LDA run on CoCuS2 [P-6m2] (remark: another spin order may be lower) finished: total magnetic moment per formula unit = 1.51 μB
r2SCAN run on Sn5Pt3Mg [Imm2] finished: total magnetic moment per formula unit = 0.00 μB
r2SCAN run on SnZnCu2Se3S [P1] finished: total magnetic moment per formula unit = 0.00 μB
PBEsol run on Ni7PtPdFe3 [Pmmm] (remark: another spin order may be lower) finished: total magnetic moment per formula unit = 14.05 μB
HSE06 run on TiTaHfO6 [Imm2] (remark: another spin order may be lower) finished: total magnetic moment per formula unit = 1.00 μB
r2SCAN+rVV10 run on AuCuSe [C222] finished: total magnetic moment per formula unit = 0.00 μB
PBEsol run on Pd3NiPt4Fe4 [P1] (remark: another spin order may be lower) finished: total magnetic moment per formula unit = 15.05 μB
r2SCAN+U run on MoFeLa2O8 [I-4] finished: total magnetic moment per formula unit = 4.00 μB
r2SCAN run on NaB2AsO6 [R-3] finished: total magnetic moment per formula unit = 0.00 μB
r2SCAN run on Fe2Ru3RhSn2 [P-4m2] finished: total magnetic moment per formula unit = 9.18 μB
r2SCAN+rVV10 run on elpasolite LuNaCs2Cl6 [Fm-3m] finished: total magnetic moment per formula unit = 0.00 μB
r2SCAN run on Mn3Co2O8 [Pmn2_1] finished: total magnetic moment per formula unit = 3.00 μB
BEEF-vdW run on NiCo2Ir2ZnGa2 [P4mm] (remark: another spin order may be lower) finished: total magnetic moment per formula unit = 2.61 μB
MS1 run on Pr2ZrO2 [I4/mmm] (remark: doubtful: the cells may be in different spin or electronic states, so their differences needn't come from the stated change; another spin order may be lower) finished: total magnetic moment per formula unit = 1.16 μB
PBEsol run on Ti19Ge4N16 [R-3m] finished: total magnetic moment per formula unit = 0.00 μB
r2SCAN run on CdBaO2 [Pnma] finished: total magnetic moment per formula unit = 0.00 μB
r2SCAN run on AlRbO2 [Fd-3m] finished: total magnetic moment per formula unit = 0.00 μB
r2SCAN run on BaP2O5F2 [C2] finished: total magnetic moment per formula unit = 0.00 μB
HSE06 run on CsSrThF7 [Amm2] finished: total magnetic moment per formula unit = 0.00 μB
r2SCAN+rVV10 run on AgGa2As [Cmc21] finished: total magnetic moment per formula unit = 0.00 μB
PBEsol run on scheelite-type MoCaO4 [I4_1/a] finished: total magnetic moment per formula unit = 0.00 μB
r2SCAN+rVV10 run on CdAg2Cl4 [Fd-3m] finished: total magnetic moment per formula unit = 0.00 μB
SCAN+rVV10 run on Mo2VC [P63/mmc] (remark: another spin order may be lower) finished: total magnetic moment per formula unit = 0.78 μB
vdW-DF2 run on Ni3CoScMg [R3m] (remark: another spin order may be lower) finished: total magnetic moment per formula unit = 1.52 μB